NiY6Te5 (C2/m, no. 12) / r2SCAN+rVV10 / bulk modulus 54 GPa
(001) MoZrSb4 surface (Cm, no. 8), sites: 1 / RPA, on RPBE's structures / adsorption energy of H in the RPA -0.11 eV / adsorption energy of CO in the RPA -0.95 eV / adsorption energy of H less that of CO in the RPA 0.85 eV
UCoTlSe3 (Cmcm, no. 63) / r2SCAN+rVV10 / distance to the next valence band of its spin 0.00 eV
Rb2ZnBr4 (P21/c) / r2SCAN+rVV10 / electrons per atom (filled shells, Rb 4p) 6.0 / band centre from the valence band top (filled shells, Rb 4p) -9.18 eV / electrons per atom (filled shells, Zn 3d) 10 / band centre from the valence band top (filled shells, Zn 3d) -5.29 eV / electrons per atom (filled shells, Br 4p) 5.7 / band centre from the valence band top (filled shells, Br 4p) -1.10 eV